At the HSE level, BaSrCd2F8 (space group I-4) shows a theoretical least direct gap of 6.56 eV and a theoretical band gap with spin-orbit coupling of 6.56 eV.
At the HSE level, a random alloy of PdSeS (75% S) (space group P42/m) shows a theoretical band gap of 0.64 eV.
At the r²SCAN+rVV10 level, a ZnGeAs2 (110)/KBr (110) junction shows a work of separation of 0.264 J/m², a shortest distance across of 2.47 Å and an interface dipole of 1.41 eV.
According to r²SCAN, AgInI4 (space group I-4) has a shear modulus of 4.2 GPa and a Young's modulus of 10.5 GPa.
According to N12-SX, neutral As on the P site in In4PAsSb2 (space group P-4m2) (32-atom host supercell) has a theoretical widest gap near the Fermi level of 0.284 eV and a theoretical gap between filled and empty levels of 0.284 eV.
At the HSE level, In vacancy in BaIn2Se4 (space group Fddd) (site 32h at 0.09 0.3 0.25) (remark: further charges may be stable) shows a transition level above valence band (+2/+1) of 0.25 eV, a transition level below conduction band (+2/+1) of 2.42 eV, a transition level above valence band (+1/-1) of 1.38 eV, a transition level below conduction band (+1/-1) of 1.29 eV, a transition level above valence band (-1/-3) of 1.92 eV and a transition level below conduction band (-1/-3) of 0.75 eV.
At the r²SCAN level, holmium stannate pyrochlore shows an electronic permittivity by r2SCAN of 4.02.
According to r²SCAN, LaNbGe (space group P4/nmm) has a colour CIELAB (L*) of 77, a colour CIELAB (a*) of -2, a colour CIELAB (b*) of -1 and a colour CIELAB (C*) of 2.